[r2SCAN+rVV10] Cd5TeS4 (P3m1): unit cell volume (20 atoms) = 535.4 Å³
[PET-OMat-S (machine-learned potential)] ZrNbIn (I4mm): unit cell volume (Z = 2) = 126.2 Å³
[LAK] VIrGe (F-43m): unit cell volume (12 atoms) = 199.4 Å³
[DFT-PBE] WMoO6 (P4/n): unit cell volume = 227.3 Å³, number of formula units Z = 2
[PET-MAD-S 1.6 (machine-learned potential)] AuCu2GaTe4 (Pmm2): unit cell volume = 218.5 Å³, number of atoms in the cell = 8
[DFT-PBEsol] Au2In (P63/mmc): unit cell volume = 111.4 Å³, number of formula units Z = 2
[DFT-PBEsol] TeO2 (P43212): unit cell volume (Z = 4) = 173.0 Å³, volume per atom = 14.42 Å³
[DFT-PBEsol] Cd3Be2Se4Te (R3m): unit cell volume (hexagonal axes) = 736.3 Å³, number of atoms in the cell = 30
[DFT-HSE06] YLi4Ag (F-43m): unit cell volume (24 atoms) = 454.8 Å³
[DFT-PBEsol] BaMg2P2 (P-3m1): unit cell volume = 122.5 Å³, number of formula units Z = 1
[SevenNet-l3i5 (machine-learned potential)] tetragonal Cu2HgI4: unit cell volume (14 atoms) = 483.6 Å³
[DFT-PBEsol] Pb2HfZrO6 (P4mm): unit cell volume = 142.1 Å³, number of formula units Z = 1